Computed values

At the r2SCAN level, a (311) slab of CuZr₂Si₂ (space group C2/m) shows a work function of 3.89 eV.
According to HSE06, a (010) thin film of AlNi₅ (~11 Å thick ({110} of the parent cubic lattice)) (remark: doubtful) has a work function of 4.20 eV.
At the r2SCAN level, the (101) surface of ErCoGa5 (space group P4/mmm) (ending in half a plane of Er over Ga) shows a work function of 3.67 eV.
According to PBEsol, the (110) surface of Hf3TaRh2 (space group P4/mmm) (6.9 Å film) has a work function of 4.25 eV.
According to r2SCAN, the (111) surface of Mn5B6 (space group Cmmm) has a work function of 4.84 eV.
According to r2SCAN, a (332) slab of MnNb₈ (space group I4/mmm) has a work function of 3.84 eV.
According to PBEsol, the (110) surface of Ir5Rh (space group Amm2) (5.8 Å film) has a work function of 5.15 eV.
At the rev-vdW-DF2 level, a nanosheet of SnWS₄ (space group C2/m) (4-layer slab) (remark: doubtful) shows a work function of 6.07 eV.
According to r²SCAN+rVV10, a (10-10) slab of Co₃MnV₂ (space group P-3m1) has a work function of 4.21 eV.
According to r2SCAN, a (10-10) slab of Ru₃Mo (space group P6₃/mmc) (2 Ru termination above MoRu) has a work function of 4.73 eV.
At the r2SCAN level, a (210) slab of ZnNd (space group Pm-3m) shows a work function of 3.07 eV.
According to r2SCAN, the (010) surface of DyMnOs (space group Cmcm) has a work function of 3.21 eV.
At the LDA level, the (110) surface of IrCuO4 (space group I41md) (4.4 Å film) shows a work function of 7.25 eV.
At the r2SCAN level, a (110) slab of Sn₇Ir₃ (space group Im-3m) (half a layer of Sn termination above Ir) shows a work function of 4.36 eV.
At the r2SCAN level, the (101) surface of La3Ni2B2N3 (space group I4/mmm) (ending in half a plane of N over La and Ni) shows a work function of 2.64 eV.
According to r2SCAN, the (101) surface of IrCoGe4 (space group P4/mmm) (10.0 Å film) has a work function of 4.87 eV.